Simulation summary

orthorhombic FeRuZrSi in Imm2
functional: MACE-MPA-0 (machine-learned potential)
volume per atom: 14 Å³/atom

tetragonal MgPr₂Ge₂ in P4/mbm
functional: r²SCAN
bulk modulus K: 69 GPa

tetragonal Zn₄Au₃CuCa₂ in P4̄m2
functional: r²SCAN
bare Drude plasma energy: 5.48 eV
smallest principal value of unscreened ħω_p: 4.46 eV
lowest volume plasmon energy Ep: 8.56 eV
−ε′/ε″ (633 nm): 1.7
fraction of incident sunlight absorbed by an opaque specimen: 22 %
daylight transmittance of a 10 nm film: 34 %

monoclinic Zn₃Au₂Pt in C2/c
functional: r²SCAN
Pt 5d orbital occupancy per atom: 9.4
band center ε_5d − EF of occupied Pt states: -3.15 eV
Au 5d orbital occupancy per atom: 9.8
band center ε_5d − EF of occupied Au states: -4.95 eV
Zn 3d orbital occupancy per atom: 10
band center ε_3d − EF of occupied Zn states: -7.58 eV

Al(110) (Fm3̄m) grown on PdTe₂(0001) (P3̄m1), lattice match 2
functional: r²SCAN+rVV10
work of interfacial separation: 1.10 J/m2
d_min (film–substrate): 2.64 Å
contact potential difference Φ(Al) − Φ(PdTe₂): -0.582 eV

RbKAuAs in P21/m
functional: rev-vdW-DF2
calculated direct band gap: 0.967 eV

P6/mmm TaB2(10-11) on P21/c SrBiO3(10-1)
functional: r²SCAN+rVV10
d_min (film–substrate): 1.39 Å
interface dipole Δ: 0.99 eV

monoclinic Pt₃TiSb₅ in P2₁/c
functional: r²SCAN+rVV10
remark: the magnetic order is undecided
largest atom-resolved magnetic moment: 0.46 μB
magnetisation μ0M: 0.00 T
unsigned degree of spin polarisation at EF: 0.00 %
min(E_non-FM) − EFM: -1 meV per magnetic atom

amorphous O₆₃.₆₄La₁₈.₁₈Hf₁₈.₁₈, indium incorporated on the hafnium site, arithmetic mean over sites
functional: r²SCAN
remark: the same calculation in HSE06 failed its lab check; a learned potential made the glass
(0/-) defect level above the top of the valence band: 0.26 eV
(-/2-) defect level above the top of the valence band: 4.02 eV
(2-/3-) defect level above the top of the valence band: 2.96 eV
(-/3-) defect level above the top of the valence band: 3.49 eV

hexagonal CuCsCl₃ in P6₁22
functional: r²SCAN+rVV10
effective hole mass parallel to the ab plane: 11 m₀
hole effective mass along [001]: 16 m₀

Na2USn2S6 in C2/m
functional: r²SCAN+rVV10
E_hull: 90 meV/atom
cohesive energy of the solid: 4.13 eV atom⁻¹
D_calc: 4.37 g/cm^3
formation energy with SOC: -1.083 eV atom⁻¹

Ti2AlN in P63/mmc
functional: B3LYP
elastic constant C33: 295 GPa
elastic constant C44: 124 GPa
elastic constant C66: 126 GPa

tetragonal Rb₄OI₂ in I4/mmm
functional: r²SCAN+rVV10 shifted to the HSE06 gap
refractive index perpendicular to the c axis at 589 nm: 1.75
index of refraction along c at a wavelength of 589 nm: 1.77

cubic ZnPd₁₂Y₄ in Im3̄m
functional: r²SCAN
plasma frequency ωp: 3.04 eV
r.m.s. Fermi speed: 6.42 ×10⁵ m/s
ρλ: 36.3 ×10⁻¹⁶ Ω m²

orthorhombic CoCrTa in Imma
functional: r²SCAN
bare Drude plasma energy: 3.38 eV
smallest principal value of unscreened ħω_p: 3.26 eV
lowest volume plasmon energy Ep: 20.43 eV
fraction of incident sunlight absorbed by an opaque specimen: 38 %
daylight transmittance of a 10 nm film: 13 %
width of the hyperbolic frequency range: 0.00 eV

cubic perovskite NiAgF₃
functional: r²SCAN+U
Néel temperature: 216 K
mean-field estimate of the ordering temperature: 303 K
Curie-Weiss temperature θCW: -325 K
magnon bandwidth W: 78 meV
largest spin-wave velocity: 27 km/s